Q: What does r2SCAN with spin-orbit coupling give for TlBiSe2 (space group P3m1)?
A: The αR (VBM, r2SCAN) is 1.56 eV Å and the valley splitting energy at the top of the valence band with the r2SCAN meta-GGA is 0.000 meV.